According to DFT (r2SCAN), tetragonal K2Mg5Sn3 (space group I4/mmm, #139) has a L* of 80, an a* of -3, a color parameter b* of 0.00 and a C*ab of 3. According to DFT (r2SCAN), La8Mg (space group I4/mmm) has a L* of 89, an a* of -2, a color parameter b* of 2 and a C*ab of 3. According to DFT (r2SCAN), Ti3AlO (space group Pm-3m) has a L* of 80, an a* of -5, a color parameter b* of 2 and a C*ab of 5. At the DFT (r2SCAN) level, monoclinic Sc2W3Si4 (space group P21/c, #14) shows a L* of 75, an a* of 2, a color parameter b* of 2 and a C*ab of 3. At the DFT (r2SCAN) level, tetragonal LaRu2Ga2C (space group P4/mmm, #123) shows a L* of 74, an a* of -2 and a color parameter b* of 5. According to DFT (r2SCAN), tetragonal Ba2Mg4InSi3 (space group P-4m2, #115) has a L* of 72, an a* of -3, a color parameter b* of -6 and a C*ab of 7. At the DFT (r2SCAN) level, orthorhombic Ca4Pt3Au (space group Pmm2, #25) shows a L* of 75, an a* of 1, a color parameter b* of -1 and a C*ab of 1. At the DFT (r2SCAN) level, orthorhombic NbInSb (space group Fddd, #70) shows a L* of 77, an a* of 2, a color parameter b* of -1 and a C*ab of 2. At the DFT (r2SCAN) level, Ba2In4Sn3Ge (space group P-4m2) shows a L* of 81, an a* of 0.00, a color parameter b* of -4 and a C*ab of 4. At the DFT (r2SCAN) level, orthorhombic Mg3ZnIn3 (space group Cmmm, #65) shows a L* of 90, an a* of 3, a color parameter b* of 0.00 and a C*ab of 3. At the DFT (r2SCAN) level, NiRh4Pd (space group P4/mmm) shows a L* of 90, an a* of 0.00, a color parameter b* of 2 and a C*ab of 2. At the DFT (r2SCAN) level, Y3Ag (space group Pnma) shows a L* of 80, an a* of -1, a color parameter b* of 1 and a C*ab of 2. According to DFT (r2SCAN), tetragonal Ca5CuAg4 (space group P4/mmm, #123) has a L* of 85, an a* of -3, a color parameter b* of 16 and a C*ab of 16. At the r2SCAN+rVV10 level, tetragonal Pb3SnSe4 (space group P4/mmm, #123) shows a L* of 78, an a* of 0.00, a color parameter b* of -7 and a C*ab of 7. According to DFT (r2SCAN), CaGa4Al2 (space group Cmcm) has a L* of 85, an a* of -3, a color parameter b* of 3 and a C*ab of 4. At the DFT (r2SCAN) level, rhombohedral Sc3ZrPd4 (space group R-3m, #166) shows a L* of 72, an a* of 9, a color parameter b* of 29 and a C*ab of 30.